Computed values

Q: What does r2SCAN give for EuO2 (C2/m, #12)?
A: The electron effective mass along [010] is 6.5 m₀ and the effective mass of electrons along the crystallographic a axis is 20 m₀.